Computed values

When orthorhombic Mg$_{2}$Rh$_{3}$In (space group Cmmm) is calculated with HSE, the Θ$_{D}$ (elastic) is 400.9 K.
When monoclinic K$_{2}$Li$_{2}$HfS$_{4}$ (space group C2/m) is calculated with HSE, the Θ$_{D}$ (elastic) is 317.1 K.
When tetragonal Y$_{2}$Co$_{3}$RuGe$_{4}$ (space group P$\bar{4}$m2) is calculated with r²SCAN, the Θ$_{D}$ (elastic) is 402.1 K.
When Ca3SeTe2 (space group P-3m1) (on the lattice of Ca3STe2) is calculated with r²SCAN, the Θ$_{D}$ (elastic) is 290.7 K.
We ran GGA-PBEsol on Ba2MgO2I2 (space group I4/mmm) and found that its Θ$_{D}$ (elastic) is 206.8 K.
We ran GGA-PBEsol on monoclinic Pd$_{2}$Cu$_{3}$In$_{2}$ (space group C2/m) and found that its Θ$_{D}$ (elastic) is 248.3 K.
We ran HSE on monoclinic Ti$_{2}$InTe$_{4}$ (space group P2/m) (at the lattice parameters of Zr$_{2}$InTe$_{4}$) and found that its Θ$_{D}$ (elastic) is 165.3 K.
We ran GGA-PBEsol on rhombohedral Pb$_{3}$MgSe$_{2}$Te$_{2}$ (space group R3m) and found that its Θ$_{D}$ (elastic) is 197.5 K.
We ran DFT-LDA on tetragonal CsRbOsO$_{4}$ (space group I$\bar{4}$) and found that its Θ$_{D}$ (elastic) is 82.44 K.
When rhombohedral RuNi$_{2}$Ag (space group R$\bar{3}$m) is calculated with GGA-PBEsol, the Θ$_{D}$ (elastic) is 410.8 K.
When monoclinic Nb$_{10}$PdPt (space group C2/m) is calculated with r²SCAN, the Θ$_{D}$ (elastic) is 331.2 K.
When monoclinic Ag$_{2}$MgZrSeS$_{3}$ (space group Pm) is calculated with GGA-PBEsol, the Θ$_{D}$ (elastic) is 243.9 K.